Computed values

Formula & Functional & Remark & Result \\
\hline
GeSb$_2$Te$_4$ (0001)/zinc-blende BN (110) stack & r2SCAN+rVV10 with HSE06 band edges & - & valence band discontinuity ΔE$_v$ (positive if higher in GeSb$_2$Te$_4$) 3.32 eV \\
SrCaSn (001)/Si (111) stack & r2SCAN+rVV10 with HSE06 band edges & - & valence band discontinuity ΔE$_v$ (positive if higher in SrCaSn) 0.310 eV; conduction band discontinuity ΔE$_c$ (positive if higher in SrCaSn) -0.187 eV \\
SrGeTeO$_6$(0001) [P312] covered by lithium cobalt oxide (0001) [R$\bar{3}$m] & r2SCAN+rVV10 with HSE06 band edges & - & valence band discontinuity ΔE$_v$ (positive if higher in LiCoO$_2$) 2.58 eV; conduction band discontinuity ΔE$_c$ (positive if higher in LiCoO$_2$) 1.59 eV \\
MgO (100)/LaOBr (001) stack & r2SCAN+rVV10 with HSE06 band edges & - & valence band discontinuity ΔE$_v$ (positive if higher in MgO) 1.60 eV; conduction band discontinuity ΔE$_c$ (positive if higher in MgO) 3.27 eV \\
NaCl (100)/ZnSe$_2$ (100) stack & r2SCAN+rVV10 with HSE06 band edges & - & valence band discontinuity ΔE$_v$ (positive if higher in NaCl) -2.31 eV; conduction band discontinuity ΔE$_c$ (positive if higher in NaCl) 2.72 eV \\
Pnnm FeP2(101) on F-43m ZnS(110) & r2SCAN+rVV10 with HSE06 band edges & - & valence band discontinuity ΔE$_v$ (positive if higher in FeP$_2$) 1.02 eV; conduction band discontinuity ΔE$_c$ (positive if higher in FeP$_2$) -0.774 eV \\
F-43m AlAs(110) on I-42d CdSnP2(110) & r2SCAN+rVV10 with HSE06 band edges & not checked against measurements & valence band discontinuity ΔE$_v$ (positive if higher in AlAs) -0.27 eV; conduction band discontinuity ΔE$_c$ (positive if higher in AlAs) 0.51 eV \\
R-3m NaRhO2(0001) on P3221 SiO2(10-10) & r2SCAN+rVV10 with HSE06 band edges & - & valence band discontinuity ΔE$_v$ (positive if higher in NaRhO$_2$) 3.89 eV; conduction band discontinuity ΔE$_c$ (positive if higher in NaRhO$_2$) -0.731 eV \\